First-principles data

We ran the RPA on formation and cohesion (on r2SCAN's orbitals) on RuO3 (ruthenium(VI) oxide) [P6_322] and found that its RPA formation energy is -0.63 eV per atom and its atomisation energy per atom within the random phase approximation (RPA) is 4.12 eV per atom.